| formula | method | remark | specific heat capacity in the harmonic approximation at 500 K [kJ/(kg K)] | specific heat capacity in the harmonic approximation at 600 K [kJ/(kg K)] |
|---|---|---|---|---|
| glassy Ti0.38Ba0.31Nb0.31O1.85 | r2SCAN+rVV10 | a learned potential made the glass | 0.530 | 0.548 |